First-principles data

- Sc2C(0001) on top of rhombohedral GeTe(11-20): r²SCAN+rVV10 d_min (film–substrate) 2.69 angstrom, interface dipole Δ 0.13 eV
- NbIr(110) on top of cubic LaAlO3(110): r²SCAN+rVV10 d_min (film–substrate) 1.93 angstrom, interface dipole Δ 0.75 eV
- Au(100) on top of InGaP2(100) [zincblende (110)], fit 3: r²SCAN+rVV10 d_min (film–substrate) 2.37 angstrom, interface dipole Δ 0.477 eV
- NbP(103) on top of Cu2SiSe3(010): r²SCAN+rVV10 d_min (film–substrate) 2.22 angstrom, interface dipole Δ 0.167 eV
- AuZn(100) on top of PbO(100): r²SCAN+rVV10 d_min (film–substrate) 2.89 angstrom, interface dipole Δ 1.16 eV
- Ti2GaN(0001) on top of 4H SiC(10-10): r²SCAN+rVV10 d_min (film–substrate) 2.08 angstrom, interface dipole Δ 0.220 eV
- NbAs2(001) on top of orthorhombic SrZrO3(001): r²SCAN+rVV10 d_min (film–substrate) 2.02 angstrom, interface dipole Δ 1.06 eV
- Ac(111) on top of BAs(111)A, fit 2: r²SCAN+rVV10 d_min (film–substrate) 2.67 angstrom, interface dipole Δ -1.73 eV